Computed values

trigonal Ti$_3$WAl$_2$C$_2$ in P3m1
functional: DFT (PBE)
unit cell volume (8 atoms): 109.7 Å³

tetragonal Nd$_2$BiO in P4/nmm
functional: DFT (r2SCAN)
unit cell volume (8 atoms): 199.8 Å³

K₄PtNiH₄ in No. 123
functional: DFT (PBE)
unit cell volume: 206.7 Å³
number of formula units Z: 1
volume per atom: 20.67 Å³

B2 MgAg in Pm$\bar{3}$m
functional: DFT (r2SCAN)
unit cell volume: 35.91 Å³
number of formula units Z: 1
volume per atom: 17.95 Å³